Calculated properties

formula  symmetry  functional  result
TiCoNi2Si4  Pm  PBEsol  cell volume 100.1 Å³; number of formula units Z 1
Ti2FeH2  I4/mmm  MS-PBEl  volume of the unit cell 94.44 Å³; number of atoms in the cell 10
RbYTeS  P-3m1, #164  r2SCAN+rVV10  unit cell volume 252.2 Å³; number of atoms in the cell 8
Sr2CuGe2O7  P-421m  r2SCAN+D3(BJ)  unit cell volume 354.3 Å³; number of formula units Z 2; volume per atom 14.76 Å³
La5AgSe8  I-4, #82  r2SCAN+rVV10  unit cell volume 737.2 Å³; number of atoms in the cell 28
PbMn15O4F24  Cm, #8  r2SCAN+U  unit-cell volume 1092 Å³; number of atoms in the cell 88; volume per atom 12.41 Å³
Y8C2BiPb3  Amm2  r2SCAN+SOC  unit-cell volume (28 atoms) 741.3 Å³
B5N4P  I-4, #82  r2SCAN+D4  conventional cell volume (20 atoms) 138.8 Å³; volume per atom 6.939 Å³
MgGeN2  I-42d, #122  r2SCAN+D3(BJ)-ATM  unit cell volume (16 atoms) 186.3 Å³; volume per atom 11.64 Å³
RbSb  P2_1/c, #14  r2SCAN+rVV10  cell volume 662.1 Å³; number of atoms in the cell 16
LiCu3  Pm-3m  LDA  cell volume (Z = 1) 43.48 Å³; volume per atom 10.87 Å³
HfTaMoSe6  P-1, #2  r2SCAN+rVV10  unit cell volume (36 atoms) 829.1 Å³
elpasolite Cs2NaYF6  Fm-3m  r2SCAN  unit-cell volume 735.2 Å³; number of atoms in the cell 40
Mn2Co3Ni3  Pmm2, #25  PET-OMat-S (machine-learned potential)  unit cell volume 89.05 Å³; number of formula units Z 1
K3GdF6  P2_1/c, #14  r2SCAN+rVV10  unit cell volume 368.2 Å³; number of atoms in the cell 20; volume per atom 18.41 Å³
HfCuGa  P-6m2, #187  SevenNet-l3i5 (machine-learned potential)  unit cell volume 98.48 Å³; number of atoms in the cell 6
MgMn2B2  I4/mmm, #139  LDA  unit cell volume (10 atoms) 95.77 Å³; volume per atom 9.577 Å³
Pb3SnGe4Te8  R3m  r2SCAN+rVV10  unit-cell volume (hexagonal axes) 1452 Å³; number of atoms in the cell 48
cubic GaP  -  r2SCAN  unit cell volume 164.5 Å³; number of formula units Z 4
Hf2SnTiO8  Cmm2, #35  PET-OMat-S (machine-learned potential)  volume of the conventional unit cell (24 atoms) 292.4 Å³; volume per atom 12.18 Å³
Ga2Al5  C2/m, #12  r2SCAN  unit cell volume (Z = 2) 228.8 Å³; volume per atom 16.34 Å³
TiPdAu  I4mm, #107  r2SCAN+SOC  cell volume V 95.45 Å³; number of atoms in the cell 6; volume per atom 15.91 Å³
Pb3SnO6  R-3, #148  r2SCAN  volume of the conventional unit cell (hexagonal axes, Z = 3) 432.2 Å³
Sc6PtAl3  P2_1/m, #11  r2SCAN  unit cell volume 400.2 Å³; number of formula units Z 2; volume per atom 20.01 Å³
GeSnSTe  P4/mmm  MACE-MPA-0 (machine-learned potential)  cell volume V 106.0 Å³; number of formula units Z 1; volume per atom 26.49 Å³
BeCuGaTe3  Cc, #9  MACE-MPA-0+D3(BJ) (machine-learned potential)  cell volume V (Z = 4) 608.8 Å³
NbHfCN  R3m, #160  PBEsol  unit cell volume (hexagonal axes, Z = 3) 135.4 Å³
CoNiSi4  R-3m, #166  PBEsol  cell volume V (hexagonal axes) 227.7 Å³; number of formula units Z 3
MgPt5  Cmmm, #65  PBEsol  unit cell volume (Z = 2) 179.6 Å³
YAuIn5  P4/mmm, #123  optB88-vdW  unit cell volume 175.6 Å³; number of atoms in the cell 7; volume per atom 25.09 Å³
Sr2NiPt3Ge4  P-4m2, #115  r2SCAN  unit cell volume (Z = 1) 191.9 Å³
Rb2ScPaS4  P2/m  r2SCAN+rVV10  conventional cell volume (Z = 1) 205.5 Å³